Simulation summary

HSEsol gives Bi4O4Se3 in Amm2, no. 38 a total magnetic moment of 0.00 μB per formula unit.
r2SCAN+U predicts that cobalt blue (CoAl2O4) has a total magnetic moment of 0.00 μB per formula unit.
DFT-r2SCAN gives SnIrSrH2 in P6_3/mmc, no. 194 a total magnetic moment of 0.00 μB per formula unit.
r2SCAN+rVV10 gives CdLaAsTe in P-3m1, no. 164 a total magnetic moment of 0.00 μB per formula unit.
r2SCAN+U predicts that TiFe15Rb16F48 in I4/mmm, no. 139 has a total magnetic moment of 2.00 μB per formula unit.
WC predicts that NiPd4 in C2/m, no. 12 (remark: doubtful; another spin order may be lower) has a total magnetic moment of 1.80 μB per formula unit.
MS1 gives WTi6O12 in R-3, no. 148 (remark: another spin order may be lower) a total magnetic moment of 6.00 μB per formula unit.
MGGAC gives PuP in Fm-3m a total magnetic moment of 4.91 μB per formula unit.
r2SCAN+rVV10 gives K2HfCl6 in Fm-3m a total magnetic moment of 0.00 μB per formula unit.
DFT-PBEsol predicts that Nb5BeSi2 in I4/mcm has a total magnetic moment of 0.00 μB per formula unit.
DFT-r2SCAN predicts that BiLa3S6 in R-3, no. 148 has a total magnetic moment of 0.00 μB per formula unit.
DFT-r2SCAN predicts that Mg3SeS2 in P-3m1 has a total magnetic moment of 0.00 μB per formula unit.
rev-vdW-DF2 predicts that Sc2CrCo3 in P63/mmc has a total magnetic moment of 0.00 μB per formula unit.
r2SCAN+U gives ilmenite-type ZnGeO3 in R-3 a total magnetic moment of 0.00 μB per formula unit.
DFT-r2SCAN predicts that V2ErCs3O8 in P-3m1, no. 164 (remark: another spin order may be lower) has a total magnetic moment of 3.00 μB per formula unit.
DFT-r2SCAN predicts that Hf4CaN5 in I4/m, no. 87 has a total magnetic moment of 0.00 μB per formula unit.